DFT results

crystal  space group  case  method  result
wolframite-type gallium orthotantalate  -  -  MPB, on r²SCAN with the gap of HSE06  smallest distance between the centers of two waveguides for 450 nm light 691 nm
Ca2NAt  R-3m  -  r2SCAN meta-GGA  square root of the per-axis mean-square displacement (MSD) of Ca at 298 K 0.095 Å; square root of the per-axis mean-square displacement (MSD) of N at 298 K 0.097 Å; square root of the per-axis mean-square displacement (MSD) of At at 298 K 0.101 Å
Ba2Ga2Al2Se5S3  P1  -  PET-OMat-S (machine-learned potential)  volume per atom 28.9 Å3/atom
InGa3Te3Se  P3m1, trigonal  +1.5% (0001) biaxial strain, out-of-plane dimension fixed  PET-OMat-S+D3(BJ) (machine-learned potential)  softest optical mode frequency at q = 0 (negative if unstable) 18.04 cm^-1